monoclinic Bi6Sn3Sb2As (space group C2/m)
functional: MACE-MPA-0 (machine-learned potential)
volume of the unit cell (24 atoms): 750.9 Å³

rhombohedral AlInPSb (space group R3m)
functional: HISS
unit-cell volume (hexagonal axes): 647.5 Å³
number of formula units Z: 6
volume per atom: 26.98 Å³

orthorhombic NiVSi (space group Pnma)
functional: DFT-PBEsol
conventional cell volume: 142.3 Å³
number of formula units Z: 4
volume per atom: 11.86 Å³

Pb3S2BrCl (space group Cm)
functional: mBEEF
unit-cell volume: 461.6 Å³
number of formula units Z: 2

half-Heusler SnPtTi
functional: MACE-MPA-0 (a learned potential that was trained on PBE), at its own relaxed structure and not DFT's
conventional cell volume: 241.7 Å³
number of formula units Z: 4

triclinic GaCo2F7 (space group P-1)
functional: r2SCAN+U
unit cell volume: 924.8 Å³
number of formula units Z: 8
volume per atom: 11.56 Å³

monoclinic ZnMg3S2Se2 (space group Pm)
functional: DFT-HSE06
cell volume V (8 atoms): 188.8 Å³

orthorhombic NbSi2C3 (space group Imm2)
functional: r2SCAN+SOC
volume of the unit cell: 138.7 Å³
number of formula units Z: 2
volume per atom: 11.56 Å³